First-principles data

Na6ZnSe2S2 in Cmc21, No. 36 by PBEsol → computed band gap 1.79 eV
LaZn13 in Fm-3c, No. 226 by r²SCAN → density 7.51 g/cm³, energy above competing phases -19 meV/atom, cohesive energy 1.90 eV/atom, states at Fermi level 0.23 per eV per atom